K₆Be₄O(CO₃)₆ (R-3, no. 148) by hybrid DFT (HSE06) => calculated smallest direct gap 6.67 eV
Sr₄SnSi (strontium tin silicide) (R-3m, no. 166) by hybrid DFT (HSE06) => calculated smallest direct gap 0.74 eV, calculated band gap including spin-orbit coupling 0.72 eV, ρ 3.45 g/cm³, energy above the lowest-energy combination of other phases 23 meV atom⁻¹